PET-MAD-S 1.6 (machine-learned potential) run on Na2WO4 (Fd-3m) finished: unit cell volume = 745.7 Å³, number of atoms in the cell = 56